Simulation summary

Cs2MoS4 (Pnma) by r2SCAN+rVV10 -> CBM effective mass 1.60 m_e
triclinic TlCu₂HfBr₈ (P-1) by r2SCAN+rVV10 -> CBM effective mass 4.00 m_e
beta-GaN, uniaxially strained by +1.6% along [110], zero transverse strain by GLLB-SC -> CBM effective mass 0.17 m_e [experimental value: unstrained GaN (zincblende, F-43m): electron mass = 0.15 m_e (band edge)]
monoclinic YScBrCl₂ (C2/m) by r2SCAN+rVV10 -> CBM effective mass 2.00 m_e